First-principles data

Task: estimate the DFT-r2SCAN result for BiNiY in P6$_3$mc, hexagonal.
Answer: density of states at the Fermi energy 0.084 per eV per atom